Calculated properties

r²SCAN run on epsilon-FeSi-type nickel monosilicide, dilute solid solution of gallium finished: E_sol(Ga) = -0.58 eV, solution enthalpy ΔH_sol of Ga at the solid solubility limit = -0.25 eV, Ga solute misfit volume ΔV = 1.4 Å³, excess of the dissolution enthalpy at saturation over its element-referenced value = 0.33 eV